Calculated properties

DFT-r2SCAN gives B2 Rh5 Sb1 Y2 [P4/mbm, No. 127] a d_NN(Rh–B) of 2.27 Å, a d_NN(Y–B) of 2.75 Å and a d_NN(Rh–Sb) of 2.78 Å. DFT-r2SCAN gives Na3MoO4(IO3) [P-1] a d_NN(Mo–O) of 1.76 Å, a d_NN(I–O) of 1.81 Å and a d_NN(Na–O) of 2.27 Å. r²SCAN+rVV10 predicts that Nb3WS8 [R3m] has a d_NN(W–S) of 2.44 Å and a d_NN(Nb–S) of 2.47 Å. DFT-r2SCAN predicts that LiZrPt [Cmcm] has a shortest Li–Li bond length of 2.57 Å, a d_NN(Li–Pt) of 2.72 Å and a d_NN(Zr–Pt) of 2.75 Å. DFT-r2SCAN predicts that Ni8PdPt6 [C2/m] has a d_NN(Ni–Pt) of 2.52 Å and a d_NN(Ni–Pd) of 2.64 Å. r²SCAN+rVV10 gives Ca3 Na2 Pa1 Se6 [C2/m, No. 12] a d_NN(Pa–Se) of 2.86 Å, a d_NN(Ca–Se) of 2.92 Å and a d_NN(Na–Se) of 2.98 Å. DFT-r2SCAN predicts that Hf2 N2 O1 [P1, No. 1] has a d_NN(Hf–N) of 2.03 Å and a d_NN(Hf–O) of 2.07 Å. DFT-r2SCAN predicts that Ca4 Ga3 Zn1 [Pmm2, No. 25] has a d_NN(Zn–Ga) of 2.61 Å, a shortest Ga–Ga bond length of 2.71 Å, a d_NN(Ca–Zn) of 3.09 Å and a d_NN(Ca–Ga) of 3.13 Å. DFT-r2SCAN predicts that Nb4 Sb4 Ta1 [I4/m, No. 87] has a d_NN(Nb–Sb) of 2.80 Å and a d_NN(Ta–Nb) of 2.96 Å. DFT-r2SCAN gives RhRuF6 [R-3] a d_NN(Ru–F) of 1.98 Å and a d_NN(Rh–F) of 2.00 Å. DFT-r2SCAN predicts that florenskyite (TiFeP) has a d_NN(Fe–P) of 2.30 Å and a d_NN(Ti–P) of 2.50 Å. DFT-r2SCAN gives Ga2 Ir7 La3 [R-3m, No. 166] a d_NN(Ir–Ga) of 2.53 Å, a shortest Ir–Ir bond length of 2.68 Å, a d_NN(La–Ir) of 3.15 Å and a d_NN(La–Ga) of 3.20 Å. r²SCAN+rVV10 predicts that Cl3 P1 Tl1 [P-1, No. 2] has a d_NN(P–Cl) of 2.06 Å and a d_NN(Tl–Cl) of 2.99 Å. DFT-r2SCAN gives Ca2 Ir3 O8 [C2/m, No. 12] a d_NN(Ir–O) of 1.97 Å and a d_NN(Ca–O) of 2.32 Å. DFT-r2SCAN gives YMgSi3 [Cmcm] a shortest Si–Si bond length of 2.33 Å, a d_NN(Mg–Si) of 2.73 Å and a d_NN(Y–Si) of 3.00 Å. DFT-r2SCAN predicts that Co1 Mn5 S8 [F-43m, No. 216] has a d_NN(Co–S) of 2.26 Å and a d_NN(Mn–S) of 2.33 Å.